DFT results

r²SCAN+D3(BJ) predicts that C8H9NOSe [P-1] (P = 1.5 GPa) has a hole effective mass (harmonic mean over directions) of 3.179 m_0.